DFT results

We ran PBEsol on NaMgHBr$_2$ (No. 47) and found that its unit cell volume (5 atoms) is 103.9 Å³.

When ZrTiN$_2$ (No. 166) is calculated with r2SCAN, the cell volume (hexagonal axes) is 129.8 Å³ and the number of formula units Z is 3.

We ran r2SCAN on ThPdSn (No. 216) and found that its conventional cell volume is 311.5 Å³ and its number of formula units Z is 4.

When LaTi$_2$BiO$_6$ (No. 155) is calculated with CHGNet 0.3.0 (machine-learned potential), the unit cell volume (hexagonal axes, 30 atoms) is 374.1 Å³.

When rock salt tin selenide is calculated with LDA, the unit cell volume (8 atoms) is 204.1 Å³.

We ran r²SCAN+rVV10 on niobium tetraiodide (No. 36) and found that its volume of the unit cell is 1444 Å³ and its number of formula units Z is 8.

When Ag$_3$Zn$_3$In (No. 176) is calculated with PBEsol, the unit cell volume is 227.1 Å³ and the number of atoms in the cell is 14.

When CsHf$_3$Bi$_5$ (No. 191) is calculated with r2SCAN, the unit cell volume (9 atoms) is 307.4 Å³.

When Rb2LiAlH6 (P-3m1) is calculated with PBEsol, the conventional cell volume (10 atoms) is 140.9 Å³.

When Cs$_4$CuAuAs$_2$ (No. 12) is calculated with PET-OMAD-S (machine-learned potential), the unit cell volume is 542.0 Å³ and the number of formula units Z is 2.

We ran r2SCAN on TiNb$_3$C$_2$N$_2$ (No. 139) and found that its volume of the conventional unit cell is 171.4 Å³, its number of formula units Z is 2 and its volume per atom is 10.71 Å³.

When Sr2P7Br (P213) is calculated with r2SCAN, the unit cell volume (40 atoms) is 968.0 Å³ and the volume per atom is 24.20 Å³.

We ran r2SCAN on Fe$_2$PN$_3$ (No. 36) and found that its volume of the conventional unit cell is 249.4 Å³ and its number of atoms in the cell is 24.

We ran PET-OMat-S+D3(BJ) (machine-learned potential) on Li$_7$TaO$_6$ (No. 146) and found that its cell volume (hexagonal axes) is 379.2 Å³ and its number of atoms in the cell is 42.

We ran r²SCAN+rVV10 on Ca4TlN (Cmcm) and found that its conventional cell volume (Z = 4) is 629.0 Å³.

When Eu2Mo3O12 (Pba2) is calculated with r2SCAN, the cell volume V is 1180 Å³ and the number of atoms in the cell is 68.

We ran r2SCAN on Ni$_4$BeB (No. 97) and found that its cell volume is 106.0 Å³ and its number of formula units Z is 2.

We ran PBE+D3(BJ) on TiNbW2S4Se4 (P-6m2) and found that its unit-cell volume is 229.4 Å³ and its number of formula units Z is 1.

We ran PBEsol on Ti$_4$Mn$_3$Pd (No. 123) and found that its unit-cell volume (Z = 1) is 106.2 Å³ and its volume per atom is 13.28 Å³.

When zinc metasilicate (No. 161) is calculated with PBE, the cell volume (hexagonal axes) is 261.4 Å³, the number of formula units Z is 6 and the volume per atom is 8.714 Å³.

When L10 PdCd is calculated with PBEsol, the cell volume V is 32.94 Å³ and the number of formula units Z is 1.

When ordered Ge$_{0.875}$Si$_{0.125}$ (No. 146) is calculated with PET-MAD-S 1.6 (machine-learned potential), the conventional cell volume (hexagonal axes) is 498.5 Å³ and the number of atoms in the cell is 24.

When MoNbAl$_2$ (No. 123) is calculated with r2SCAN, the unit cell volume (4 atoms) is 63.62 Å³.

We ran GAM on Ga$_6$AlPSb$_6$ (No. 44) and found that its cell volume V (28 atoms) is 829.3 Å³.